Ga$_{4}$AlAs$_{3}$PSb (space group No. 8) / GFN1-xTB (tight binding) / unit cell volume (20 atoms): 481.7 Å³
PtNiGeSi (space group Pmn21) / optB86b-vdW / unit cell volume: 116.4 Å³ / number of atoms in the cell: 8
NbPt$_{3}$Si (space group No. 129) / r2SCAN meta-GGA / unit cell volume: 157.0 Å³ / number of atoms in the cell: 10
LaAlTeO6 (space group P312) / r2SCAN meta-GGA / unit cell volume: 116.6 Å³ / number of formula units Z: 1
NbAl$_{2}$ (space group No. 225) / r2SCAN meta-GGA / unit cell volume: 241.3 Å³ / number of atoms in the cell: 12
Ge$_{2}$Sn$_{3}$Si$_{3}$ (space group No. 160) / DFT (PBE) / unit cell volume (hexagonal axes): 650.8 Å³ / number of formula units Z: 3
ScGaHfO5 (space group Pnma) / r2SCAN+rVV10 / unit cell volume (Z = 4): 356.2 Å³
Mo2IrNi (space group Pmm2) / HISS / unit cell volume: 54.37 Å³ / number of atoms in the cell: 4
ZrCoNiGa (space group No. 44) / PET-OMat-S (machine-learned potential) / unit cell volume: 113.1 Å³ / number of formula units Z: 2 / volume per atom: 14.14 Å³
Mn$_{4}$Pt$_{4}$B (space group No. 123) / r2SCAN meta-GGA / unit cell volume (Z = 1): 125.3 Å³
BaAg$_{2}$MnV$_{2}$O$_{8}$ (space group No. 147) / r2SCAN+U / unit cell volume (Z = 1): 194.9 Å³
Tl$_{2}$Cd$_{3}$Te$_{4}$ (space group No. 164) / r2SCAN+rVV10 / unit cell volume (Z = 2): 610.4 Å³
BaSrBeAs$_{2}$ (space group No. 36) / PET-OMat-S (machine-learned potential) / unit cell volume (20 atoms): 586.6 Å³
AgCuSe (space group C2/m) / r2SCAN meta-GGA / unit cell volume: 239.8 Å³ / number of atoms in the cell: 12
P$_{4}$O$_{7}$Se (space group No. 14) / HSE06+D3 / unit cell volume: 763.2 Å³ / number of atoms in the cell: 48
rhombohedral bismuth telluride / r2SCAN+D3(BJ) / unit cell volume (hexagonal axes, 15 atoms): 524.6 Å³ / volume per atom: 34.97 Å³
ordered Sn$_{0.25}$Ge$_{0.625}$Si$_{0.125}$ (space group No. 156) / GFN1-xTB (tight binding) / unit cell volume (8 atoms): 207.7 Å³
Fe2Si3 (space group P-3m1) / DFT (PBEsol) / unit cell volume: 58.20 Å³ / number of formula units Z: 1
Sn$_{4}$GeSeTe$_{4}$ (space group No. 160) / DFT (PBEsol) / unit cell volume (hexagonal axes, 30 atoms): 874.3 Å³
CoNi$_{3}$Sn$_{8}$ (space group No. 123) / SevenNet-l3i5 (machine-learned potential) / unit cell volume: 249.6 Å³ / number of formula units Z: 1
potassium hexafluoroniobate (space group No. 225) / AM05 / unit cell volume (Z = 4): 766.5 Å³
InGaO$_{3}$ (space group No. 161) / SevenNet-l3i5 (machine-learned potential) / unit cell volume (hexagonal axes): 345.2 Å³ / number of atoms in the cell: 30 / volume per atom: 11.51 Å³
LiSr$_{2}$Ac$_{3}$Al$_{2}$Ta$_{2}$O$_{15}$ (space group No. 167) / r2SCAN meta-GGA / unit cell volume (hexagonal axes, Z = 6): 1842 Å³
ZrCo$_{7}$ (space group No. 225) / PET-OMat-S (machine-learned potential) / unit cell volume: 384.9 Å³ / number of atoms in the cell: 32
GeSi5 (space group P2/m) / MACE-MPA-0 (machine-learned potential) / unit cell volume (12 atoms): 250.3 Å³
ordered ZnS$_{0.25}$Se$_{0.25}$Te$_{0.5}$ (space group I-42m, tetragonal) / DFT (PBEsol) / unit cell volume: 387.5 Å³ / number of atoms in the cell: 16
Nb$_{4}$TaVC$_{2}$N$_{4}$ (space group No. 8) / r2SCAN meta-GGA / unit cell volume (Z = 2): 256.9 Å³ / volume per atom: 10.70 Å³
Ti$_{3}$CdH (space group No. 221) / r2SCAN meta-GGA / unit cell volume: 71.15 Å³ / number of formula units Z: 1
Mn$_{3}$Ni$_{4}$Ge (space group No. 123) / r2SCAN meta-GGA / unit cell volume: 98.24 Å³ / number of atoms in the cell: 8 / volume per atom: 12.28 Å³
Tl$_{2}$Pt$_{2}$O$_{7}$ (space group No. 227) / r2SCAN+rVV10 / unit cell volume (88 atoms): 1047 Å³ / volume per atom: 11.90 Å³
ScGaO3 (space group C2/m) / r2SCAN meta-GGA / unit cell volume (Z = 4): 235.6 Å³
Sc6Ru3Ir2 (space group Immm) / SevenNet-l3i5 (machine-learned potential) / unit cell volume (22 atoms): 406.7 Å³ / volume per atom: 18.49 Å³